First-principles data

According to r2SCAN+rVV10, SiSrON glass (35.8 at.% Si, 6.8 at.% Sr, 15.5 at.% O and 41.9 at.% N) (remark: a learned potential made the glass; this method failed its lab check; its conductivities tend to be low) has a Allen-Feldman thermal conductivity at 300 K of 0.962 W/(m K) and a thermal diffusivity at 300 K of 0.501 mm²/s. According to r2SCAN+rVV10, amorphous Si85O9H6 at 2.171 g/cm³ (remark: a learned potential made the glass; this method failed its lab check; its conductivities tend to be low) has a Allen-Feldman thermal conductivity at 300 K of 0.650 W/(m K) and a thermal diffusivity at 300 K of 0.398 mm²/s. According to r2SCAN+rVV10, titanium tungsten silicon oxide glass (Ti0.67W0.24Si0.09O2.24) (remark: a learned potential made the glass; this method failed its lab check; its conductivities tend to be low) has a Allen-Feldman thermal conductivity at 300 K of 0.796 W/(m K) and a thermal diffusivity at 300 K of 0.361 mm²/s. At the r2SCAN+rVV10 level, Te-Se-Ge glass (35 at.% Se and 15 at.% Ge, balance Te) (remark: a learned potential made the glass; this method failed its lab check; its conductivities tend to be low) shows a Allen-Feldman thermal conductivity at 300 K of 0.121 W/(m K) and a thermal diffusivity at 300 K of 0.103 mm²/s. According to r2SCAN+rVV10, tin indium silicon oxide glass (Sn0.56In0.39Si0.05O1.805) (remark: a learned potential made the glass; this method failed its lab check; its conductivities tend to be low) has a Allen-Feldman thermal conductivity at 300 K of 0.762 W/(m K) and a thermal diffusivity at 300 K of 0.315 mm²/s. According to r2SCAN+rVV10, SiC1.258N0.968 glass (mass density 3.157 g cm⁻³) (remark: a learned potential made the glass; this method failed its lab check; its conductivities tend to be low) has a Allen-Feldman thermal conductivity at 300 K of 1.49 W/(m K) and a thermal diffusivity at 300 K of 0.683 mm²/s. According to r2SCAN+rVV10, tin zinc germanium oxide glass (Sn0.52Zn0.28Ge0.2O1.72) (remark: a learned potential made the glass; this method failed its lab check; its conductivities tend to be low) has a Allen-Feldman thermal conductivity at 300 K of 0.758 W/(m K) and a thermal diffusivity at 300 K of 0.305 mm²/s. At the r2SCAN+rVV10 level, S-Se-Ge glass (19 at.% Se and 14 at.% Ge, balance S) (remark: a learned potential made the glass; this method failed its lab check; its conductivities tend to be low) shows a Allen-Feldman thermal conductivity at 300 K of 0.135 W/(m K) and a thermal diffusivity at 300 K of 0.104 mm²/s.